Simulation summary

Compound	Space group	Functional	Result
rhombohedral Cd2 Mg2 S3 Se1	#160	r²SCAN	conventional cell volume (hexagonal axes) 596.3 Å³; number of formula units Z 3; volume per atom 24.85 Å³
triclinic Ge1 S1 Se1	#1	PET-OMat-S (machine-learned potential)	conventional cell volume (12 atoms) 333.9 Å³; volume per atom 27.83 Å³
GdNiC2	Amm2	r²SCAN	conventional cell volume 99.52 Å³; number of atoms in the cell 8; volume per atom 12.44 Å³
rhombohedral Hf2 N5 Ti2 V1	#160	PBE	conventional cell volume (hexagonal axes) 308.6 Å³; number of formula units Z 3
tetragonal Al1 Ge1 Mn6	#123	r²SCAN	conventional cell volume (Z = 1) 111.4 Å³
trigonal Al1 N2 Y1	#156	PBE	conventional cell volume (4 atoms) 57.79 Å³
triclinic Ge5 Si1 V2 W1	#1	PBEsol	conventional cell volume (Z = 1) 127.7 Å³
cubic Ga3 Ni3 Si4	#229	r²SCAN	conventional cell volume 539.6 Å³; number of formula units Z 4
orthorhombic Cu1 Ti1 Zn1 Zr1	#28	r²SCAN	conventional cell volume (Z = 2) 130.7 Å³; volume per atom 16.34 Å³
tetragonal As2 Ni1 O4	#135	r2SCAN+U	conventional cell volume 385.3 Å³; number of formula units Z 4; volume per atom 13.76 Å³
rhombohedral Al3 In4 N1 P6	#160	GFN1-xTB (tight binding)	conventional cell volume (hexagonal axes) 964.8 Å³; number of atoms in the cell 42
GaSb	Immm	PBEsol	conventional cell volume (4 atoms) 90.93 Å³; volume per atom 22.73 Å³
rhombohedral Ca2 N1	#166	MACE-MPA-0 (machine-learned potential)	conventional cell volume (hexagonal axes, Z = 3) 211.4 Å³
Zr2Cu3Si	R-3m	r²SCAN	conventional cell volume (hexagonal axes, Z = 3) 269.7 Å³; volume per atom 14.99 Å³
rhombohedral N1 Ta2	#166	LDA	conventional cell volume (hexagonal axes) 115.9 Å³; number of atoms in the cell 9
GaAlP2	P-4m2	GFN1-xTB (tight binding)	conventional cell volume 87.69 Å³; number of formula units Z 1
trigonal Ge1 In2 La3	#164	MACE-MPA-0 (machine-learned potential)	conventional cell volume 175.4 Å³; number of atoms in the cell 6
Ag5Au2Zn	Pbam	r²SCAN	conventional cell volume (Z = 2) 270.6 Å³
SbGa3Se4Te2	Cm	PBEsol	conventional cell volume (Z = 2) 565.1 Å³; volume per atom 28.26 Å³
orthorhombic Bi1 Eu1 O9 W2	#62	revPBE+D3	conventional cell volume 743.6 Å³; number of formula units Z 4
tetragonal Pd2 Si2 Sr1	#129	HSEsol	conventional cell volume (Z = 2) 179.8 Å³; volume per atom 17.98 Å³
SrGa2Al	Pnma	PET-OMat-S (machine-learned potential)	conventional cell volume 374.2 Å³; number of formula units Z 4
triclinic B3 Ga4 Ni3 O15	#1	PBE+U	conventional cell volume 292.2 Å³; number of formula units Z 1
orthorhombic Fe1 K1 Na2 O3	#62	r2SCAN+U	conventional cell volume 411.6 Å³; number of formula units Z 4; volume per atom 14.70 Å³